{"formula": "Ti2Co12P7", "sg": "P-6", "xc": "r²SCAN", "energy above hull [meV/atom]": 0.0, "cohesive energy [eV/atom]": 4.93, "states at Fermi level [per eV per atom]": 0.40, "unenhanced Sommerfeld coefficient [mJ/(mol K²)]": 19.7, "density [g/cm³]": 7.29}
{"formula": "Zr2TaC2", "sg": "C2/c", "xc": "r²SCAN", "isochoric heat capacity (50 K) [J/(mol K)]": 16.0, "isochoric heat capacity (100 K) [J/(mol K)]": 46.0, "isochoric heat capacity (200 K) [J/(mol K)]": 79.5, "isochoric heat capacity (298 K) [J/(mol K)]": 97.5, "isochoric heat capacity (600 K) [J/(mol K)]": 116.5, "isochoric heat capacity (1000 K) [J/(mol K)]": 121.5}
{"formula": "t-zirconium oxide (ZrO2)", "xc": "GGA-PBEsol", "entropy at 298.15 K [J/(mol K)]": 54.90, "experiment": "ZrO2 (phase not stated): standard entropy 50.36 J/(mol K) (298 K)"}
{"formula": "Tl2Zr3S6", "sg": "C2/m", "xc": "r²SCAN", "energy above hull [meV/atom]": 14, "cohesive energy [eV/atom]": 5.04, "states at Fermi level [per eV per atom]": 0.38, "unenhanced Sommerfeld coefficient [mJ/(mol K²)]": 9.9, "density [g/cm³]": 5.36, "formation energy with spin-orbit coupling [eV/atom]": -1.466}
{"formula": "In2Ga2Sn", "sg": "C2/m", "xc": "r²SCAN", "energy above hull [meV/atom]": 114, "cohesive energy [eV/atom]": 2.63, "states at Fermi level [per eV per atom]": 0.39, "unenhanced Sommerfeld coefficient [mJ/(mol K²)]": 4.55, "density [g/cm³]": 6.82, "formation energy with spin-orbit coupling [eV/atom]": 0.115}
{"formula": "AgCu2Ga", "sg": "P-6m2", "xc": "r²SCAN", "lowest optical phonon at the zone centre (negative if imaginary) [cm⁻¹]": 61.88, "mean linear thermal expansion coefficient at 300 K [10⁻⁶/K]": 19.78, "thermal expansion coefficient across the c axis at 300 K [10⁻⁶/K]": 19.95, "thermal expansion coefficient along the c axis at 300 K [10⁻⁶/K]": 19.43, "mean Grüneisen parameter at 300 K": 2.500, "heat capacity at constant pressure at 300 K [J/(mol K)]": 101.12}
{"formula": "Ni3Al with Pt on 2 of 15 Ni sites and Sn on 2 of 5 Al sites", "xc": "r²SCAN", "volume change on forming from the elements [%]": -9.95, "heat of formation [eV/atom]": -0.369, "energy above competing phases [eV/atom]": 0.020}
{"formula": "ZrI2Br", "sg": "Ama2", "xc": "r²SCAN+rVV10", "energy above hull [meV/atom]": 10, "cohesive energy [eV/atom]": 3.85, "states at Fermi level [per eV per atom]": 0.14, "unenhanced Sommerfeld coefficient [mJ/(mol K²)]": 1.28, "density [g/cm³]": 4.90, "formation energy with spin-orbit coupling [eV/atom]": -1.248}
{"formula": "Ba3Bi2CdO9", "sg": "P-3m1", "xc": "r²SCAN", "energy above hull [meV/atom]": 5, "cohesive energy [eV/atom]": 4.43, "states at Fermi level [per eV per atom]": 0.09, "unenhanced Sommerfeld coefficient [mJ/(mol K²)]": 3.1, "density [g/cm³]": 7.67, "formation energy with spin-orbit coupling [eV/atom]": -1.880}
{"formula": "Sc4Ir7P6", "sg": "Im-3m", "xc": "r²SCAN", "energy above hull [meV/atom]": 56, "cohesive energy [eV/atom]": 6.13, "states at Fermi level [per eV per atom]": 0.37, "unenhanced Sommerfeld coefficient [mJ/(mol K²)]": 14.8, "density [g/cm³]": 11.26, "formation energy with spin-orbit coupling [eV/atom]": -1.028}
{"formula": "HfV2", "sg": "I41/amd", "xc": "PBEsol+DMFT at 600 K with a fixed double counting", "magnetic ions' share of the states at the poorer edge of the gap by DMFT, taken as 0 if there is no gap or a wide band sets it [%]": 0.00, "electronic heat capacity coefficient by DMFT [mJ/(mol K²)]": 21.6, "experiment": "HfV2 (Laves phase, Fd-3m): Sommerfeld coefficient 65.1 mJ/(mol K²)"}
{"formula": "Sn(SeO3)2", "sg": "Pa-3", "xc": "r²SCAN", "isochoric heat capacity (50 K) [J/(mol K)]": 37.8, "isochoric heat capacity (100 K) [J/(mol K)]": 80.1, "isochoric heat capacity (200 K) [J/(mol K)]": 134.1, "isochoric heat capacity (298 K) [J/(mol K)]": 166.5, "isochoric heat capacity (600 K) [J/(mol K)]": 204.3, "isochoric heat capacity (1000 K) [J/(mol K)]": 216.9}
{"formula": "Ho2In", "sg": "P63/mmc", "xc": "r²SCAN", "energy above hull [meV/atom]": 0.0, "states at Fermi level [per eV per atom]": 0.91, "unenhanced Sommerfeld coefficient [mJ/(mol K²)]": 6.45, "density [g/cm³]": 8.98, "net moment without 4f moments [μB per formula unit]": 0.76}
{"formula": "La6RhIr3", "sg": "P21/m", "xc": "r²SCAN", "energy above hull [meV/atom]": 21, "cohesive energy [eV/atom]": 5.76, "states at Fermi level [per eV per atom]": 0.53, "unenhanced Sommerfeld coefficient [mJ/(mol K²)]": 12.5, "density [g/cm³]": 8.74, "formation energy with spin-orbit coupling [eV/atom]": -0.695}
{"formula": "Rh2NiCu4", "sg": "I4/mmm", "case": "on the lattice of Rh2NiZn4", "xc": "PBEsol+DMFT", "electronic heat capacity coefficient γ [mJ/(mol K²)]": 40.439}
{"formula": "HfZnGa6", "sg": "P4/mmm", "xc": "r²SCAN", "energy above hull [meV/atom]": 116, "cohesive energy [eV/atom]": 3.20, "states at Fermi level [per eV per atom]": 0.36, "unenhanced Sommerfeld coefficient [mJ/(mol K²)]": 6.88, "density [g/cm³]": 8.21, "formation energy with spin-orbit coupling [eV/atom]": -0.094}
{"formula": "LaNiO2(O2)", "sg": "P-1", "xc": "r²SCAN+U", "vibrational entropy (50 K) [J/(mol K)]": 9.6, "vibrational entropy (100 K) [J/(mol K)]": 33.6, "vibrational entropy (200 K) [J/(mol K)]": 83.4, "vibrational entropy (298 K) [J/(mol K)]": 125.4, "vibrational entropy (600 K) [J/(mol K)]": 214.8, "vibrational entropy (1000 K) [J/(mol K)]": 288.0}
{"formula": "Cu(O2)F", "sg": "C2221", "xc": "r²SCAN+rVV10", "energy above hull [meV/atom]": 129, "cohesive energy [eV/atom]": 3.48, "states at Fermi level [per eV per atom]": 0.12, "unenhanced Sommerfeld coefficient [mJ/(mol K²)]": 1.12, "density [g/cm³]": 4.66}
{"formula": "Mg4Rh8AlSi3", "sg": "Pm-3m", "xc": "PBEsol+DMFT", "electronic heat capacity coefficient γ [mJ/(mol K²)]": 6.70}
{"formula": "Y2GeO5", "sg": "Pnma", "xc": "r²SCAN", "vibrational entropy (50 K) [J/(mol K)]": 6.4, "vibrational entropy (100 K) [J/(mol K)]": 31.2, "vibrational entropy (200 K) [J/(mol K)]": 92.8, "vibrational entropy (298 K) [J/(mol K)]": 148.0, "vibrational entropy (600 K) [J/(mol K)]": 267.2, "vibrational entropy (1000 K) [J/(mol K)]": 364.0}
{"formula": "CsCl-type RuSi", "sg": "Pm-3m", "xc": "PBEsol+DMFT", "electronic heat capacity coefficient γ [mJ/(mol K²)]": 0.602}
{"formula": "TaWV2S8", "sg": "Pmm2", "case": "under biaxial strain of +1.6% in the (010) plane", "xc": "PBEsol+DMFT", "electronic heat capacity coefficient γ [mJ/(mol K²)]": 32.26}
{"formula": "β-lithium metatitanate (Li2TiO3)", "sg": "C2/c", "xc": "r²SCAN", "vibrational entropy (100 K) [J/(mol K)]": 14.4, "vibrational entropy (200 K) [J/(mol K)]": 54.0, "vibrational entropy (298 K) [J/(mol K)]": 93.0, "vibrational entropy (600 K) [J/(mol K)]": 181.8, "vibrational entropy (1000 K) [J/(mol K)]": 254.4, "experiment": "standard entropy 91.8 J/(mol K) (298.15 K)"}
{"formula": "Ba2Sr3LaTe6", "sg": "C2/m", "xc": "r²SCAN+rVV10", "energy above hull [meV/atom]": 34, "cohesive energy [eV/atom]": 4.46, "states at Fermi level [per eV per atom]": 0.26, "unenhanced Sommerfeld coefficient [mJ/(mol K²)]": 7.3, "density [g/cm³]": 5.23, "formation energy with spin-orbit coupling [eV/atom]": -1.991}